| Compound | Space group | Theory | Remark | Result |
|---|---|---|---|---|
| monoclinic ScOF | P21/c | r²SCAN+SOC | - | unit cell volume (12 atoms) 137.2 Å³ |
| KLaSn2O6 | P4/mmm | GGA-PBEsol | - | unit-cell volume (10 atoms) 134.0 Å³ |
| calcite-type CoCO3 | - | r2SCAN meta-GGA | not the ground state | conventional cell volume (hexagonal axes, 30 atoms) 277.4 Å³ |
| TiNi2Be3 | Pmn21 | r2SCAN meta-GGA | - | cell volume (Z = 2) 117.8 Å³ |
| Co2Ni3IrP3 | Amm2 | DFT-LDA | - | unit cell volume 196.0 Å³; number of formula units Z 2 |
| SnHf3O8 | P3m1 | MACE-MPA-0+D3(BJ) (machine-learned potential) | - | conventional cell volume (12 atoms) 362.0 Å³; volume per atom 30.16 Å³ |
| PbHf2O5 | P21/c | r2SCAN meta-GGA | - | volume of the unit cell 441.6 Å³; number of atoms in the cell 32 |
| Y4AsSe3 | P4/mmm | r2SCAN meta-GGA | - | cell volume 192.6 Å³; number of atoms in the cell 8; volume per atom 24.08 Å³ |